DFT results

1. Cu16Zn8Sn7CS32 [Cm]: r²SCAN, harmonic r2SCAN ratio of the top to the bottom of the first phonon gap (1 if gapless) 1.25, r2SCAN-calculated energy of zero-point motion 38.2 meV/atom, phonon entropy at 298 K calculated with r2SCAN 1984 J/(mol K)
2. VTiSnN4 [Cmc21, orthorhombic]: PBEsol+DMFT Sommerfeld constant 9.044 mJ/(mol K²)
3. Cs2Tl8Al10HfGe9O40 [P-4]: r²SCAN, harmonic r2SCAN ratio of the top to the bottom of the first phonon gap (1 if gapless) 1.02, r2SCAN-calculated energy of zero-point motion 71.0 meV/atom, phonon entropy at 298 K calculated with r2SCAN 1750 J/(mol K)
4. Ir8Cr [I4/mmm, tetragonal]: r²SCAN convex hull distance ΔE_hull 33 meV/atom, cohesion energy 6.81 eV atom⁻¹, electronic DOS g(EF) 0.78 per eV per atom, bare Sommerfeld coefficient 16.47 mJ/(mol K²), density 20.94 g cm⁻³, ΔHf (incl. SOC) -0.097 eV atom⁻¹
5. BaSr2P2O8 [R-3m, rhombohedral]: r²SCAN vibrational entropy S_vib at T = 50 K 23 J/(mol K), vibrational entropy S_vib at T = 100 K 83 J/(mol K), vibrational entropy S_vib at T = 200 K 188 J/(mol K), vibrational entropy S_vib at T = 298 K 273 J/(mol K), vibrational entropy S_vib at T = 600 K 455 J/(mol K), vibrational entropy S_vib at T = 1000 K 608 J/(mol K)
6. Os2ThP2 [Pnma, orthorhombic]: r²SCAN+rVV10, harmonic, at constant volume CV(298 K) from r2SCAN harmonic phonons 111.0 J/(mol K)
7. HfGa2O5 [P2/m, monoclinic]: PET-MAD, harmonic, at constant volume, on a structure that the potential relaxed and DFT didn't MLIP harmonic CV(298 K) 149.6 J/(mol K)
8. AgIrBaGe [P4/nmm, tetragonal]: r²SCAN convex hull distance ΔE_hull 63 meV/atom, cohesion energy 4.46 eV atom⁻¹, electronic DOS g(EF) 0.42 per eV per atom, bare Sommerfeld coefficient 3.96 mJ/(mol K²), density 8.51 g cm⁻³, ΔHf (incl. SOC) -0.471 eV atom⁻¹
9. AgNi4Ca [F-43m, cubic]: r²SCAN convex hull distance ΔE_hull 95 meV/atom, cohesion energy 3.94 eV atom⁻¹, electronic DOS g(EF) 0.73 per eV per atom, bare Sommerfeld coefficient 10.26 mJ/(mol K²), density 7.62 g cm⁻³
10. RuNiBa2O6 [R-3m, rhombohedral]: r²SCAN+U Cv(50 K) 47 J/(mol K), Cv(100 K) 105 J/(mol K), Cv(200 K) 175 J/(mol K), Cv(298 K) 207 J/(mol K), Cv(600 K) 237 J/(mol K), Cv(1000 K) 245 J/(mol K)
11. a-Te52Se30Sb18: r²SCAN+rVV10 (remark: a learned potential made the glass) lattice vibrational entropy at 300 K 5.93 k_B per atom, E_ZPE 18.4 meV/atom
12. CrTaP [Pnma, orthorhombic]: r²SCAN convex hull distance ΔE_hull 0.0 meV/atom, cohesion energy 5.63 eV atom⁻¹, electronic DOS g(EF) 0.38 per eV per atom, bare Sommerfeld coefficient 2.67 mJ/(mol K²), density 10.86 g cm⁻³, ΔHf (incl. SOC) -0.689 eV atom⁻¹
13. VCuRb2O4 [P21/m, monoclinic]: PET-MAD, harmonic, at constant volume, on a structure that the potential relaxed and DFT didn't MLIP harmonic CV(298 K) 160.8 J/(mol K)
14. NiCoRh6 [Pmma, orthorhombic], superlattice period 2 + 2: PBEsol+DMFT Sommerfeld constant 61.656 mJ/(mol K²)
15. Ga4Co2Fe [I4/mmm, tetragonal]: PBEsol+DMFT Sommerfeld constant 21.259 mJ/(mol K²)
16. Hf2Co2In [Immm]: r²SCAN convex hull distance ΔE_hull 133 meV/atom, cohesion energy 5.15 eV atom⁻¹, electronic DOS g(EF) 0.55 per eV per atom, bare Sommerfeld coefficient 6.45 mJ/(mol K²), density 11.59 g cm⁻³, ΔHf (incl. SOC) -0.237 eV atom⁻¹